Calculated properties

When α-GdB3O6 is calculated with r²SCAN, the stiffness matrix element C11 is 204 GPa, the stiffness matrix element C12 is 64.9 GPa, the stiffness matrix element C13 is 116 GPa, the stiffness matrix element C22 is 223 GPa, the stiffness matrix element C23 is 130 GPa and the stiffness matrix element C33 is 233 GPa.

We ran r²SCAN on Hf3P2 (Pnma) and found that its stiffness matrix element C44 is 110 GPa, its stiffness matrix element C55 is 88.5 GPa and its stiffness matrix element C66 is 107 GPa.

We ran r²SCAN+U on NiSr2F8 (C2/m) (remark: elastically unstable) and found that its stiffness matrix element C44 is 10.9 GPa, its stiffness matrix element C55 is 44.5 GPa, its stiffness matrix element C66 is 2.3 GPa, its stiffness matrix element C15 is -7.3 GPa, its stiffness matrix element C25 is 11.0 GPa and its stiffness matrix element C35 is -2.4 GPa.

When GaNi4Y4 (C2/m) is calculated with r²SCAN, the stiffness matrix element C11 is 105 GPa, the stiffness matrix element C12 is 76.3 GPa, the stiffness matrix element C13 is 75.5 GPa, the stiffness matrix element C22 is 123 GPa, the stiffness matrix element C23 is 88.6 GPa and the stiffness matrix element C33 is 102 GPa.

We ran r²SCAN+rVV10 on InSnSe2 (R-3m) and found that its stiffness matrix element C11 is 79.1 GPa, its stiffness matrix element C12 is 42.9 GPa, its stiffness matrix element C13 is 50.5 GPa, its stiffness matrix element C33 is 77.6 GPa, its stiffness matrix element C44 is 30.1 GPa and its stiffness matrix element C14 is 11.0 GPa.

We ran r²SCAN on AlIr2La2 (C2/c) and found that its stiffness matrix element C46 is 2.5 GPa.

When ordered Mg0.75Zn0.25S (P-43m) is calculated with r²SCAN, the stiffness matrix element C11 is 81.7 GPa, the stiffness matrix element C12 is 55.0 GPa and the stiffness matrix element C44 is 34.4 GPa.

When AuAg2Ca3 (P4/mmm) is calculated with r²SCAN, the stiffness matrix element C11 is 63.6 GPa, the stiffness matrix element C12 is 36.3 GPa, the stiffness matrix element C13 is 34.9 GPa, the stiffness matrix element C33 is 62.3 GPa, the stiffness matrix element C44 is 19.2 GPa and the stiffness matrix element C66 is 20.0 GPa.

When OsRuP4 (P2/m) is calculated with r²SCAN, the stiffness matrix element C46 is 1.1 GPa.

We ran r²SCAN+rVV10 on ordered AgTe0.5S1.5 (Cmc21) (remark: elastically unstable) and found that its stiffness matrix element C11 is 41.8 GPa, its stiffness matrix element C12 is 30.7 GPa, its stiffness matrix element C13 is 16.7 GPa, its stiffness matrix element C22 is 65.9 GPa, its stiffness matrix element C23 is 31.9 GPa and its stiffness matrix element C33 is 43.2 GPa.

When SrZn2GaGe (I4mm) is calculated with r²SCAN, the stiffness matrix element C11 is 124 GPa, the stiffness matrix element C12 is 27.0 GPa, the stiffness matrix element C13 is 35.5 GPa, the stiffness matrix element C33 is 124 GPa, the stiffness matrix element C44 is 54.1 GPa and the stiffness matrix element C66 is 37.9 GPa.

When Rh5W (Cmmm) is calculated with r²SCAN, the stiffness matrix element C11 is 449 GPa, the stiffness matrix element C12 is 220 GPa, the stiffness matrix element C13 is 210 GPa, the stiffness matrix element C22 is 447 GPa, the stiffness matrix element C23 is 202 GPa and the stiffness matrix element C33 is 452 GPa.

When AlAg2F5 (Cmcm) is calculated with r²SCAN (remark: elastically unstable), the stiffness matrix element C44 is 15.3 GPa, the stiffness matrix element C55 is 5.6 GPa and the stiffness matrix element C66 is -17.1 GPa.

When tetragonal perovskite TiSnO3 (P4mm) is calculated with r²SCAN, the stiffness matrix element C11 is 190 GPa, the stiffness matrix element C12 is 90.2 GPa, the stiffness matrix element C13 is 51.3 GPa, the stiffness matrix element C33 is 58.3 GPa, the stiffness matrix element C44 is 27.8 GPa and the stiffness matrix element C66 is 105 GPa.

When Bi2Ba5O10 (Cc) is calculated with r²SCAN, the stiffness matrix element C46 is 1.6 GPa.

We ran r²SCAN on MnBiS2Br (C2/m) and found that its stiffness matrix element C44 is 25.1 GPa, its stiffness matrix element C55 is 24.7 GPa, its stiffness matrix element C66 is 31.6 GPa, its stiffness matrix element C15 is 6.3 GPa, its stiffness matrix element C25 is 5.7 GPa and its stiffness matrix element C35 is -1.4 GPa.